DFT results

[r2SCAN+D4] Bi2CdS4 (space group R-3m): unit cell volume (hexagonal axes) = 515.1 Å³, number of atoms in the cell = 21
[r2SCAN+rVV10] HgMn2Mg3Te6 (space group No. 156) (remark: not the ground state): unit-cell volume (12 atoms) = 396.5 Å³
[LDA] ZnK2F4 (space group No. 139): cell volume V = 200.8 Å³, number of atoms in the cell = 14
[rMS-RPBEl] AlInCu6 (space group No. 187): unit cell volume = 104.2 Å³, number of formula units Z = 1, volume per atom = 13.02 Å³
[OFR2] Ba3PbO5 (space group P-43m): conventional cell volume (Z = 1) = 187.4 Å³
[PBE] Mg2ZnO3 (space group Immm): unit cell volume (12 atoms) = 117.5 Å³, volume per atom = 9.790 Å³
[r2SCAN+rVV10] ZnY2Se4 (space group No. 62): unit cell volume = 755.4 Å³, number of formula units Z = 4
[r2SCAN] hexagonal AlPdY (space group No. 189): conventional cell volume = 178.8 Å³, number of formula units Z = 3
[HSE06] Sr3MgGa8Se16O48 (space group No. 1): volume of the unit cell = 1052 Å³, number of atoms in the cell = 76, volume per atom = 13.84 Å³
[LDA] Co2NbB2 (space group No. 69): unit-cell volume (Z = 4) = 185.8 Å³
[LDA] Cd3MgSe4 (space group No. 215): unit cell volume = 217.1 Å³, number of atoms in the cell = 8
[LDA] NiSi2 (space group I4/mcm): cell volume V (Z = 4) = 142.5 Å³, volume per atom = 11.88 Å³
[rMS-RPBEl] AuLi3 (space group No. 225): conventional cell volume = 253.2 Å³, number of formula units Z = 4, volume per atom = 15.82 Å³
[r2SCAN] BeTh2Si3 (space group No. 69): volume of the conventional unit cell = 943.7 Å³, number of formula units Z = 8
[SevenNet-0 (machine-learned potential)] MgCa3O4 (space group No. 123): conventional cell volume (Z = 1) = 105.4 Å³
[MS-PBEl] IrB (space group P63/mmc): cell volume = 41.32 Å³, number of formula units Z = 2, volume per atom = 10.33 Å³
[SevenNet-0 (machine-learned potential)] PtCoFeTi (space group No. 99): unit-cell volume = 53.21 Å³, number of formula units Z = 1
[r2SCAN] HgMgLa (space group No. 189): unit cell volume (Z = 3) = 244.3 Å³
[PBEsol] Ba2Hg (space group I4/mmm): unit-cell volume = 254.8 Å³, number of atoms in the cell = 6, volume per atom = 42.46 Å³
[r2SCAN+rVV10] C13H11CuN3O5S (space group No. 1): unit cell volume (68 atoms) = 707.9 Å³
[r2SCAN+rVV10] Pb3Si (space group P-4m2): cell volume = 140.1 Å³, number of atoms in the cell = 4, volume per atom = 35.03 Å³
[PET-OMat-S (machine-learned potential)] In2CuAu (space group No. 187): cell volume V = 79.82 Å³, number of formula units Z = 1
[r2SCAN+rVV10] Au3Hf2 (space group No. 139): conventional cell volume = 185.8 Å³, number of atoms in the cell = 10, volume per atom = 18.58 Å³
[PBE] HgSe (space group No. 205): unit-cell volume = 444.5 Å³, number of atoms in the cell = 16, volume per atom = 27.78 Å³
[HSE06] tetragonal SrCsCl3: unit-cell volume (10 atoms) = 360.5 Å³, volume per atom = 36.05 Å³
[r2SCAN] SnMg2O4 (space group No. 55): conventional cell volume (14 atoms) = 155.0 Å³
[r2SCAN+D3(BJ)] AlGa2N2Sb (space group No. 186): cell volume = 193.6 Å³, number of atoms in the cell = 12
[PBE] Cu3Se2 (space group No. 99): unit cell volume = 87.05 Å³, number of formula units Z = 1
[r2SCAN+rVV10] HfSnS3Te (space group No. 156): volume of the conventional unit cell (6 atoms) = 150.4 Å³, volume per atom = 25.07 Å³
[EAM (force field)] AlAg (space group No. 67) (remark: doubtful: it relaxed to a cell whose proportions differ from the given one's by over 8%): conventional cell volume (Z = 8) = 267.7 Å³
[PBEsol] CoMoTiNb (space group No. 99): unit-cell volume = 58.29 Å³, number of atoms in the cell = 4
[HSE06] ZrTaN3 (space group Pnma): volume of the conventional unit cell = 212.1 Å³, number of formula units Z = 4